DFT-r2SCAN run on Li4BN2(N3) in R-3m finished: unit-cell volume (hexagonal axes) = 349.5 Å³, number of formula units Z = 3
DFT-r2SCAN run on Ni2HfGe2 in I4/mmm finished: cell volume V (Z = 2) = 144.4 Å³, volume per atom = 14.44 Å³
DFT-PBEsol run on MnFePt6 in P4/mmm finished: conventional cell volume (8 atoms) = 116.0 Å³
DFT-PBE run on RhSi in P2_1/c finished: cell volume V = 107.5 Å³, number of atoms in the cell = 8, volume per atom = 13.44 Å³
DFT-r2SCAN run on Cs6Cu12ScTi2Mo2ReTe8Se12S4 in Pm finished: conventional cell volume (48 atoms) = 1394 Å³, volume per atom = 29.05 Å³
PET-OMat-S (machine-learned potential) run on RhCu2Al4 in Cmmm finished: unit cell volume = 203.7 Å³, number of atoms in the cell = 14
rev-vdW-DF2 run on ZrMo2O8 in C2/m finished: volume of the unit cell (Z = 2) = 330.8 Å³
MACE-MPA-0 (machine-learned potential) run on VSi2 in Fddd finished: unit cell volume (Z = 8) = 301.5 Å³
DFT-r2SCAN run on CeZr2N4 in C2/m finished: unit-cell volume (28 atoms) = 370.7 Å³
HSE12s run on hexagonal YSi2 finished: volume of the conventional unit cell (3 atoms) = 57.02 Å³
PET-MAD-S 1.6 (machine-learned potential) run on NaTiS2 in P-3m1 finished: unit cell volume = 72.06 Å³, number of formula units Z = 1
DFT-r2SCAN run on Mg4Pd2Ga5 in P2/m finished: conventional cell volume (11 atoms) = 192.4 Å³
r2SCAN+rVV10 run on C14H18BrNOS in P2_1 finished: unit cell volume = 713.5 Å³, number of formula units Z = 2, volume per atom = 9.910 Å³
r2SCAN+rVV10 run on InAlSeS2 in P6_1 finished: unit cell volume = 726.0 Å³, number of formula units Z = 6
DFT-r2SCAN run on TiAuAl2 in P4/mmm finished: unit cell volume = 62.84 Å³, number of formula units Z = 1
optB88-vdW run on NiPS3 in C2/m finished: unit cell volume (20 atoms) = 372.6 Å³, volume per atom = 18.63 Å³
DFT-r2SCAN run on BaIr2Ni in R-3m finished: cell volume (hexagonal axes) = 275.6 Å³, number of atoms in the cell = 12, volume per atom = 22.96 Å³
DFT-PBEsol run on NbCo in Pnma finished: unit cell volume = 110.9 Å³, number of formula units Z = 4
GFN1-xTB (tight binding) run on InP in P-6m2 finished: unit cell volume = 41.49 Å³, number of atoms in the cell = 2
DFT-PBEsol run on C in C2/m finished: volume of the unit cell = 72.64 Å³, number of atoms in the cell = 12
DFT-HSE06 run on InGa4P3As2 in Imm2 finished: volume of the unit cell = 444.0 Å³, number of formula units Z = 2, volume per atom = 22.20 Å³
DFT-PBE run on FeHfTa2O8 in P2 finished: unit cell volume = 143.6 Å³, number of formula units Z = 1, volume per atom = 11.97 Å³
DFT-r2SCAN run on RbFeAlF7 in P4mm finished: unit-cell volume = 142.3 Å³, number of formula units Z = 1, volume per atom = 14.23 Å³
PET-OMAD-S (machine-learned potential) run on rocksalt SrS finished: volume of the conventional unit cell (Z = 4) = 212.7 Å³, volume per atom = 26.59 Å³
DFT-HSE06 run on Rh2ZnAl in P4/mmm finished: volume of the unit cell = 52.77 Å³, number of formula units Z = 1
DFT-PBEsol run on Ir4P4TeS3 in R3 finished: conventional cell volume (hexagonal axes) = 568.9 Å³, number of formula units Z = 3
r2SCAN+SOC run on Ga4AlN4As in Imm2 finished: volume of the conventional unit cell (20 atoms) = 259.8 Å³, volume per atom = 12.99 Å³
MACE-MPA-0 (machine-learned potential) run on HfWCTi in R3m finished: unit cell volume (hexagonal axes) = 181.6 Å³, number of formula units Z = 3
optB88-vdW run on ordered NaCd0.5Zn0.5F3 in Fm-3m finished: unit cell volume (40 atoms) = 598.5 Å³, volume per atom = 14.96 Å³
DFT-r2SCAN run on MnFe2Co3Ni4 in Pmm2 (remark: doubtful) finished: unit cell volume = 112.5 Å³, number of formula units Z = 1
DFT (LDA) run on Zn2CdTe3 in Cmc2_1 finished: volume of the conventional unit cell (Z = 4) = 707.8 Å³
DFT (LDA) run on CdPb3TeSSe2 in Amm2 finished: cell volume (16 atoms) = 439.6 Å³